{"compound": "Pt4SbTe7", "space_group": "No. 156", "method": "optB86b-vdW", "unit cell volume (12 atoms) [Å³]": 299.0}
{"compound": "CuSbTe2", "space_group": "No. 33", "method": "r²SCAN+rVV10", "unit cell volume [Å³]": 476.0, "number of formula units Z": 4}
{"compound": "Zr-Zn-Al compound Zr2ZnAl", "space_group": "No. 47", "method": "LDA", "unit cell volume (Z = 1) [Å³]": 71.27}
{"compound": "Zn-Al compound Zn4Al", "space_group": "No. 166", "method": "r²SCAN", "unit cell volume (hexagonal axes, Z = 3) [Å³]": 220.5}